Within HSE06 + SOC, electrons in Mg3In2Se6 (space group R3) is found to have a highest power factor over relaxation time (300 K) of 1.8 ×10¹⁰ W/(m K² s), a highest power factor over relaxation time (600 K) of 4.9 ×10¹⁰ W/(m K² s) and a highest power factor over relaxation time (900 K) of 8.6 ×10¹⁰ W/(m K² s). Re_Mo in molybdenum phosphide (space group P3m1) (1 in 18) was studied in r2SCAN, where its density of states within about 0.4 eV of the Fermi level equals 0.373 states/eV per atom. The complex formed by a substitutional vanadium impurity at the Si site and a substitutional Ge impurity at the Si site in 4H-silicon carbide was studied in r2SCAN, where its lowest energy found relative to the nearest pair (charge +1, 4.36 Å apart) equals 0.01 eV. Rb3At2IBr3Cl3 (space group Cm) was studied in PBEsol, where its calculated smallest direct gap equals 1.796 eV. Within r2SCAN+rVV10, GaYCa2Te5 (space group Cmc21) is found to have an energy above hull of 52 meV/atom, a cohesive energy of 4.08 eV/atom, a density of 5.22 g/cm³ and a formation energy with spin-orbit coupling of -1.370 eV/atom. Ta6VZr3Si8 (space group P1) was studied in HSE06, where its density of states within about 0.4 eV of the Fermi level equals 0.262 states/eV per atom and its spin polarisation near the Fermi level equals 14.82 %. Ni2MoB4 (space group Immm) was studied in r2SCAN, where its reflectance (450 nm) equals 49 %, its reflectance (550 nm) equals 46 %, its reflectance (633 nm) equals 47 % and its reflectance (650 nm) equals 48 %. Within r2SCAN+U, TiFe2Ba3O9 (space group P63mc) is found to have a shear modulus of 73.8 GPa, a Young's modulus of 187 GPa, a Poisson ratio of 0.27, a density of 6.07 g/cm³, a hydrostatic bulk modulus of 133 GPa and a universal anisotropy index of 0.19. Within r2SCAN+rVV10, CrBaC (space group P4/nmm) is found to have a plasma frequency of 1.70 eV, a rms Fermi velocity of 2.37 ×10⁵ m/s, a resistivity times mean free path of 46.1 ×10⁻¹⁶ Ω m², a lowest plasma frequency of 0.70 eV, a highest plasma frequency of 2.03 eV and a resistivity times mean free path along best axis of 33.6 ×10⁻¹⁶ Ω m². a PtSeTe/SnS2 van der Waals heterostructure was studied in r2SCAN+rVV10 with HSE06 band edges (remark: unreliable, as it has next to no gap; this method failed a lab check: barrier for holes), where its hole barrier from the lower sheet into the upper equals -2.275 eV. Within r2SCAN, Ni3CuO6 (space group Cmmm) is found to have a formation energy of -0.94 eV/atom. La2Rh3InGe4 (space group P-4m2) was studied in r2SCAN (remark: metallic, and in good metals electrons carry most of the heat), where its bulk over shear modulus equals 3.22, its longitudinal sound speed equals 4.50 km/s, its transverse sound speed equals 2.11 km/s, its mean sound speed equals 2.37 km/s, its Debye temperature equals 262 K and its minimum lattice thermal conductivity equals 0.66 W/(m K).